Compound; Space group; Functional; Remark; Result
MoSe6W; No. 99; DFT (r2SCAN); -; "unit-cell volume 278.7 Å³; number of formula units Z 1"
Ag8Sc2TiZr; No. 139; DFT-PBEsol; -; "unit-cell volume (24 atoms) 424.6 Å³; volume per atom 17.69 Å³"
CrHf5N6; No. 12; r2SCAN+rVV10; not the ground state; "unit-cell volume 267.2 Å³; number of atoms in the cell 24"
beta-Be3N2; -; r2SCAN+rVV10; -; "unit-cell volume 67.60 Å³; number of formula units Z 2"
In3Mg13; No. 38; DFT (r2SCAN); -; unit-cell volume (Z = 2) 726.1 Å³
CaGa3Al; I4mm; PET-OMAD-S (machine-learned potential); -; "unit-cell volume 199.0 Å³; number of formula units Z 2"
Al4La2MgZn3; No. 115; DFT (r2SCAN); -; "unit-cell volume 208.0 Å³; number of atoms in the cell 10; volume per atom 20.80 Å³"
S2VZn; No. 166; DFT (r2SCAN); -; "unit-cell volume (hexagonal axes, Z = 3) 194.5 Å³; volume per atom 16.21 Å³"
Ni2TaW5; No. 115; DFT-PBEsol; -; "unit-cell volume 117.4 Å³; number of formula units Z 1"
hexagonal GaP; -; DFT (r2SCAN); -; unit-cell volume (Z = 2) 81.01 Å³
S5SnW; No. 107; PET-OMAD-S (machine-learned potential); -; unit-cell volume (Z = 2) 411.9 Å³
ZnRh2In; Fm-3m; DFT (r2SCAN); -; "unit-cell volume 238.4 Å³; number of formula units Z 4"
Lu4FeI4; Ibam; r2SCAN+rVV10; -; unit-cell volume (Z = 4) 1216 Å³
Si2Zr; No. 181; hybrid DFT (HSE06); -; "unit-cell volume 148.0 Å³; number of atoms in the cell 9; volume per atom 16.45 Å³"
ScTiB4; P6/mmm; DFT (r2SCAN); -; "unit-cell volume (Z = 1) 55.44 Å³; volume per atom 9.240 Å³"
AcClCrO4; No. 12; DFT (r2SCAN); -; unit-cell volume (Z = 4) 545.4 Å³